First-principles data

r²SCAN+U+rVV10 gives MnGaIBr4 in P-1 a Bader partial charge averaged over Mn sites of 1.29 e, a Bader partial charge averaged over Ga sites of 1.40 e, a Bader partial charge averaged over I sites of -0.57 e and a Bader partial charge averaged over Br sites of -0.53 e.

r²SCAN+rVV10 predicts that monoclinic Sr6Bi2AsP in #14 has a Bader partial charge averaged over Sr sites of 1.39 e, a Bader partial charge averaged over Bi sites of -2.06 e, a Bader partial charge averaged over As sites of -2.10 e and a Bader partial charge averaged over P sites of -2.13 e.

r2SCAN predicts that cubic VFeNiGa in #216 has a Bader partial charge averaged over V sites of 0.99 e, a Bader partial charge averaged over Fe sites of -0.31 e, a Bader partial charge averaged over Ni sites of -0.63 e and a Bader partial charge averaged over Ga sites of -0.05 e.

r2SCAN gives orthorhombic Fe2CoRhP2 in #26 a Bader partial charge averaged over Fe sites of 0.47 e, a Bader partial charge averaged over Co sites of 0.14 e, a Bader partial charge averaged over Rh sites of -0.07 e and a Bader partial charge averaged over P sites of -0.51 e.

r2SCAN predicts that tetragonal Ba2Au5Ga in #107 has a Bader partial charge averaged over Ba sites of 1.39 e, a Bader partial charge averaged over Au sites of -0.68 e and a Bader partial charge averaged over Ga sites of 0.62 e.

r2SCAN gives tetragonal Mg4Cu3Ag in #123 a Bader partial charge averaged over Mg sites of 1.55 e, a Bader partial charge averaged over Cu sites of -1.52 e and a Bader partial charge averaged over Ag sites of -1.65 e.

r2SCAN gives IrCuZn3 in C2/m a Bader partial charge averaged over Ir sites of -0.97 e, a Bader partial charge averaged over Cu sites of -0.06 e and a Bader partial charge averaged over Zn sites of 0.34 e.

r2SCAN predicts that Zn3In3Ga8 in Immm has a Bader partial charge averaged over Zn sites of -0.01 e, a Bader partial charge averaged over In sites of 0.29 e and a Bader partial charge averaged over Ga sites of -0.11 e.

r²SCAN+U gives monoclinic Ni2Rh3O8 in #12 a Bader partial charge averaged over Ni sites of 1.37 e, a Bader partial charge averaged over Rh sites of 1.58 e and a Bader partial charge averaged over O sites of -0.94 e.

r2SCAN predicts that orthorhombic Sc6SnSi2 in #71 has a Bader partial charge averaged over Sc sites of 1.10 e, a Bader partial charge averaged over Sn sites of -2.39 e and a Bader partial charge averaged over Si sites of -2.12 e.

r2SCAN gives tetragonal Ca2OTe in #129 a Bader partial charge averaged over Ca sites of 1.51 e, a Bader partial charge averaged over O sites of -1.52 e and a Bader partial charge averaged over Te sites of -1.49 e.

r²SCAN+rVV10 predicts that rhombohedral TlCeTeS in #160 has a Bader partial charge averaged over Tl sites of 0.51 e, a Bader partial charge averaged over Ce sites of 1.78 e, a Bader partial charge averaged over Te sites of -1.04 e and a Bader partial charge averaged over S sites of -1.25 e.

r²SCAN+rVV10 predicts that monoclinic BaAg2SiTe2Se2 in #5 has a Bader partial charge averaged over Ag sites of 0.21 e, a Bader partial charge averaged over Ba sites of 1.46 e, a Bader partial charge averaged over Si sites of 1.62 e, a Bader partial charge averaged over Te sites of -0.65 e and a Bader partial charge averaged over Se sites of -1.10 e.

r2SCAN gives rhombohedral Hf2ZrFe9 in #166 a Bader partial charge averaged over Hf sites of 1.36 e, a Bader partial charge averaged over Zr sites of 1.59 e and a Bader partial charge averaged over Fe sites of -0.48 e.

r²SCAN+rVV10 gives Ga2SnTe4 in Cccm a Bader partial charge averaged over Ga sites of 0.68 e, a Bader partial charge averaged over Sn sites of 0.82 e and a Bader partial charge averaged over Te sites of -0.55 e.

r2SCAN gives tetragonal TaPt12Al3 in #123 a Bader partial charge averaged over Ta sites of 1.88 e, a Bader partial charge averaged over Pt sites of -0.69 e and a Bader partial charge averaged over Al sites of 2.12 e.

r2SCAN gives orthorhombic Pt5Al3 in #55 a Bader partial charge averaged over Pt sites of -1.31 e and a Bader partial charge averaged over Al sites of 2.19 e.

r²SCAN+rVV10 predicts that triclinic C26H22N6 in #2 has a Bader partial charge averaged over C sites of 0.17 e, a Bader partial charge averaged over H sites of 0.06 e and a Bader partial charge averaged over N sites of -0.96 e.

r²SCAN+rVV10 gives monoclinic C8H8O3S in #14 a Bader partial charge averaged over C sites of 0.06 e, a Bader partial charge averaged over H sites of 0.10 e, a Bader partial charge averaged over O sites of -1.32 e and a Bader partial charge averaged over S sites of 2.62 e.

r2SCAN gives monoclinic lutetium oxysulfate in #15 a Bader partial charge averaged over Lu sites of 2.25 e, a Bader partial charge averaged over S sites of 4.11 e and a Bader partial charge averaged over O sites of -1.43 e.

r2SCAN gives Li3MnPtO6 in C2 a Bader partial charge averaged over Li sites of 0.91 e, a Bader partial charge averaged over Mn sites of 1.96 e, a Bader partial charge averaged over Pt sites of 1.73 e and a Bader partial charge averaged over O sites of -1.07 e.

r²SCAN+rVV10 gives tetragonal Ba2CaPd3Bi4 in #115 a Bader partial charge averaged over Ba sites of 1.28 e, a Bader partial charge averaged over Ca sites of 1.34 e, a Bader partial charge averaged over Pd sites of -0.69 e and a Bader partial charge averaged over Bi sites of -0.46 e.

r2SCAN gives hexagonal YPd6As4 in #187 a Bader partial charge averaged over Y sites of 1.80 e, a Bader partial charge averaged over Pd sites of -0.17 e and a Bader partial charge averaged over As sites of -0.19 e.

r²SCAN+rVV10 predicts that monoclinic Ag2HgSnTe3S in #8 has a Bader partial charge averaged over Ag sites of 0.22 e, a Bader partial charge averaged over Hg sites of 0.26 e, a Bader partial charge averaged over Sn sites of 0.99 e, a Bader partial charge averaged over Te sites of -0.30 e and a Bader partial charge averaged over S sites of -0.77 e.

r²SCAN+rVV10 predicts that La2Ag5Cl12 in P-1 has a Bader partial charge averaged over Ag sites of 0.67 e, a Bader partial charge averaged over La sites of 2.13 e and a Bader partial charge averaged over Cl sites of -0.63 e.

r²SCAN+U predicts that tetragonal Pb2UF8 in #139 has a Bader partial charge averaged over Pb sites of 1.65 e, a Bader partial charge averaged over U sites of 2.89 e and a Bader partial charge averaged over F sites of -0.78 e.

r2SCAN predicts that TaIrGa in P-62m has a Bader partial charge averaged over Ta sites of 1.30 e, a Bader partial charge averaged over Ir sites of -1.48 e and a Bader partial charge averaged over Ga sites of 0.18 e.

r²SCAN+rVV10 predicts that triclinic CuC10N2H6I4Br2 in #2 has a Bader partial charge averaged over Cu sites of 0.93 e, a Bader partial charge averaged over C sites of 0.14 e, a Bader partial charge averaged over N sites of -1.32 e, a Bader partial charge averaged over H sites of 0.11 e, a Bader partial charge averaged over I sites of 0.19 e and a Bader partial charge averaged over Br sites of -0.56 e.

r2SCAN predicts that tetragonal YMnFeB2 in #119 has a Bader partial charge averaged over Y sites of 1.77 e, a Bader partial charge averaged over Mn sites of 0.39 e, a Bader partial charge averaged over Fe sites of 0.09 e and a Bader partial charge averaged over B sites of -1.13 e.

r²SCAN+rVV10 predicts that orthorhombic La2Sn3Bi3 in #47 has a Bader partial charge averaged over La sites of 1.41 e, a Bader partial charge averaged over Sn sites of -0.37 e and a Bader partial charge averaged over Bi sites of -0.56 e.

r²SCAN+U predicts that tetragonal AlNbVO6 in #102 has a Bader partial charge averaged over Al sites of 2.60 e, a Bader partial charge averaged over Nb sites of 2.92 e, a Bader partial charge averaged over V sites of 2.25 e and a Bader partial charge averaged over O sites of -1.30 e.

r²SCAN+rVV10 predicts that monoclinic K2Cu2ThTe4 in #12 has a Bader partial charge averaged over K sites of 0.80 e, a Bader partial charge averaged over Cu sites of 0.20 e, a Bader partial charge averaged over Th sites of 2.01 e and a Bader partial charge averaged over Te sites of -1.00 e.